Simulation summary

r2SCAN+rVV10 predicts that the LaBi(100) [Fm-3m]/Cu(100) [Fm-3m] interface has a work of separation of 1.65 J/m², a shortest distance across of 2.65 Å and a contact potential of -0.818 eV.